crystal	space group	case	experiment	functional	remark	result
BiMg2MnO6	No. 1	temperature: 300, mass of: Bi, mass: 121.8	-	Boltzmann equation in r²SCAN+U, with Bi's mass set to 121.8	without scattering by spins	b-axis lattice thermal conductivity κl at T = 300 K from Boltzmann transport theory in r2SCAN+U, with one element assigned a different mass 8.68 W/m-K; lattice thermal conductivity along the c axis at 300 K (BTE, r2SCAN+U, one element's mass altered) 9.82 W/m-K
C4H10CaN2O10	No. 15	hole carriers	-	r²SCAN + spin-orbit coupling	The holes are so heavy that they may hop rather than move in bands, which the calculation assumes	thermopower at 900 K for a doping level of 1e+18 cm⁻³ 790 uV/K; thermopower at 900 K for a doping level of 1e+19 cm⁻³ 592 uV/K; thermopower at 900 K for a doping level of 1e+20 cm⁻³ 393 uV/K; thermopower at 900 K for a doping level of 1e+21 cm⁻³ 192 uV/K
(CH3NH3)2ZnCl4	No. 64	-	-	the Bethe-Salpeter equation (on r²SCAN's bands)	-	lowest singlet exciton binding energy from the Bethe–Salpeter equation 1.076 eV; singlet–triplet energy gap ΔEST 424.3 meV; lowest bright exciton oscillator strength for optimally polarised light 2.42 per nm³; first bright exciton's total oscillator strength 0.81 per nm³; energy difference ΔE between the first non-dark singlet state and the lowest singlet state 230 meV; energy of the first bright exciton relative to the lowest singlet exciton 230 meV
Ag2F5	C2/m	-	-	DFT-r2SCAN	without LO-TO splitting	highest optical phonon frequency at Γ 594 cm^-1
Li2AgPS4	No. 121	-	-	DD-RSH-CAM	-	theoretical energy gap 4.00 eV
Ra2AgCl6	No. 14	-	-	r²SCAN+rVV10	-	E_form -2.17 eV/atom
SiO2	No. 224	-	SiO2 (alpha quartz, P3121): formation enthalpy = -910.94 kJ/mol	DFT-r2SCAN	-	E_form -2.68 eV/atom
Ti2ZnSi4	No. 63	-	-	DFT-r2SCAN	-	average energy of a set of vacancies 0.32 eV
Pd2Cu2AgAu2	No. 12	-	-	DFT-r2SCAN	-	smallest copper–copper separation d_min 2.62 angstrom; shortest Cu–Au distance 2.64 angstrom; shortest Pd–Cu distance 2.68 angstrom; shortest Cu–Ag distance 2.72 angstrom
LaCrSbO6	No. 9	calculated at 300 K	-	r²SCAN+U	-	phonon frequency at which cumulative κ_lat reaches 50% of the total 59 cm^-1; phonon frequency at which cumulative κ_lat reaches 90% of the total 186 cm^-1
Ca2InGaS5	Cmc21	-	-	DFT-r2SCAN	-	Fröhlich coupling constant α for electrons 1.75; electron polaron stabilization energy 57 meV; polaron mass for electrons 0.64 mₑ; averaged LO-phonon energy ELO 32 meV
Sr(NO3)2	No. 205	Cl(O)	-	r²SCAN with HSE06 band edges	-	zero-phonon transition energy for hole capture by the q = -1 defect 3.01 eV; Franck–Condon relaxation energy on hole trapping by the -1 charge state 1.40 eV; avg. phonon energy (h⁺ capture at q = -1) 58 meV; Huang–Rhys factor (lower bound) for hole capture in the -1 charge state 23.9; classical barrier ΔEb for non-radiative hole capture in the -1 charge state 0.47 eV; photoluminescence peak energy for radiative recombination of a valence-band hole with the defect in charge state -1 1.62 eV
KGdMgSe3	No. 63	-	-	r²SCAN+rVV10	-	magnitude of the Gd quadrupole coupling constant 309 MHz; highest Gd NQR frequency 158 MHz; Vzz at the Mg nucleus -1.17 ×10²¹ V/m²; magnesium electric field gradient (EFG) asymmetry parameter 0.02; magnitude of the Mg quadrupole coupling constant 5.61 MHz; highest Mg NQR frequency 1.68 MHz
LaCuOSe(101)/hexagonal GaN(10-10) stack	-	-	-	r²SCAN+rVV10	-	work of separation 0.99 J m-2; shortest interatomic distance across the interface 1.87 angstrom; potential step due to the interface dipole -1.54 eV
ordered Sc0.875Al0.125N	No. 123	-	-	DFT-r2SCAN	-	E_form -2.05 eV/atom
CrSeS	No. 186	-	-	r²SCAN+rVV10	-	net magnetization 0.00 Bohr magnetons per atom
K2Sn3I8	No. 12	-	-	r²SCAN+rVV10	-	theoretical direct band gap 2.66 eV; theoretical electronic band gap Eg with SOC included 2.33 eV
NaBr(100)/CaAgP(10-10) stack	-	-	-	r²SCAN+rVV10	-	work of separation 0.557 J m-2; shortest interatomic distance across the interface 2.84 angstrom; potential step due to the interface dipole -0.00817 eV
LiWCl6	No. 1	-	-	r²SCAN+U+rVV10 shifted to the HSE06 gap	-	theoretical blueshift of the absorption onset from the bandgap 0.12 eV; absorption threshold for vertical transitions at α = 10 μm⁻¹ 2.57 eV; α at 589 nm (direct transitions only) 0.92 per μm; photovoltaic efficiency limit of a 0.5 μm film from direct optical transitions 21.2 %
SrAg3Mn4O12	No. 204	-	-	r²SCAN+U	-	saturation magnetization 0.81 T; Fermi-level spin polarization 32 %
Ni4PdCu4	No. 139	-	-	DFT-r2SCAN	-	density of states at the Fermi level 0.73 per eV per atom
Y5Zr3N8	No. 166	-	-	DFT (LDA)	-	net magnetization 0.00 Bohr magnetons per atom
CaInSn	No. 194	-	-	DFT-PBEsol	-	mean atomic volume 27.7 Å^3/atom
MnO2(100) on PbS(100)	-	-	-	r²SCAN+rVV10 with HSE06 band edges	-	VBM of MnO2 relative to PbS -1.79 eV; CBM of MnO2 relative to PbS -0.455 eV
Rh8CuNi	No. 123	-	-	DFT-PBEsol	-	mean atomic volume 13.0 Å^3/atom
RbCaBrCl2	No. 123	-	-	r²SCAN+rVV10	-	E above hull 29 meV atom⁻¹; E_coh 3.90 eV/atom; ρ 2.86 g/cm3
MgMnSi	P4/nmm	+2.4% uniaxial strain along [001], other dimensions held	-	PBEsol+DMFT	-	largest lasting magnetic moment of any d shell in the paramagnetic regime 1.836 μ_B; largest instantaneous d-electron local moment 2.532 μ_B
Li3Ti3Ir3Sn2Si	No. 44	-	-	WC	doubtful: it includes the strain energy of another functional's geometry	formation energy referenced to the F-43m phases of LiTiIrSn and LiTiIrSi 5.775 meV atom⁻¹
LaCu3Se3	No. 148	-	-	r²SCAN shifted to the HSE06 gap	-	long-wavelength refractive index 2.97; high-frequency dielectric constant 8.80; refractive index at a wavelength of 589 nm 3.55; long-wavelength Δn 0.144; birefringence at 589 nm 0.318; absorption threshold for vertical transitions at α = 1 μm⁻¹ 2.26 eV
La3Ni4Zn2	No. 12	-	-	DFT-r2SCAN	-	colour parameter L* 79; CIELAB red-green coordinate a* 0.00; CIELAB yellow-blue coordinate b* 0.00; CIE 1976 a,b chroma 1
FeRhSi	No. 129	-	-	DFT-r2SCAN	-	colour parameter L* 78; CIELAB red-green coordinate a* -1; CIELAB yellow-blue coordinate b* -1; CIE 1976 a,b chroma 2
Si3N4	-	Fe(i) diffusion, β-phase, q = +1, unpaired electrons: 3	-	RPA+ on HSE06's orbitals	this method missed its lab check	ΔEm ([0 0 1] direction) 0.54 eV